r2SCAN+rVV10 predicts that rhombohedral Rb4Ce3VS8 [R-3m] has a formation energy of -1.88 eV per atom.
When RhI3 (C2/m) is measured, the formation enthalpy is -40 kcal/mol (298 K). r2SCAN+rVV10 gives rhombohedral rhodium(III) iodide [R-3] a formation energy of -0.35 eV per atom.
r2SCAN+rVV10 gives Rb3Dy2TmTe6 [C2/m] a formation energy of -1.64 eV per atom.
Experimentally, TaN (phase not stated) has a formation enthalpy of -251 kJ/mol (single crystal, 298 K). PET-OMat (a learned potential that was trained on PBE), at its own relaxed structure and not DFT's predicts that δ-tantalum mononitride has a formation energy of -0.83 eV per atom.
r2SCAN+SOC gives tetragonal LaPtGe2Al [I4mm] a formation energy of -0.85 eV per atom.
r2SCAN meta-GGA predicts that trigonal La2Au4GeBi [P-3m1] has a formation energy of -0.71 eV per atom.
r2SCAN meta-GGA predicts that Mg2CrGa3 [Cmcm] has a formation energy of -0.19 eV per atom.
DFT (PBEsol) predicts that tetragonal InSc2BSb4 [P-4m2] has a formation energy of 0.12 eV per atom.
DFT (PBEsol) predicts that cubic LiTaIrIn [F-43m] has a formation energy of -0.42 eV per atom.
r2SCAN meta-GGA predicts that hexagonal BaYZn2Ge2 [P63/mmc] has a formation energy of -0.66 eV per atom.
r2SCAN meta-GGA predicts that MgV2Pd9 [P4/mmm] has a formation energy of -0.36 eV per atom.
r2SCAN meta-GGA predicts that Y4Sc5Zr2Rh9B16 [P-6m2] has a formation energy of -0.87 eV per atom.
r2SCAN+rVV10 predicts that orthorhombic silver copper sulfide [Cmcm] has a formation energy of -0.16 eV per atom.
r2SCAN+U gives triclinic Li4MnFe3(BO3)4 [P1] a formation energy of -2.29 eV per atom.
r2SCAN+U gives monoclinic CaCoTeO6 [C2] a formation energy of -1.71 eV per atom.
r2SCAN meta-GGA predicts that orthorhombic Ba2Sr2La2Cu6O13 [Fmm2] has a formation energy of -2.06 eV per atom.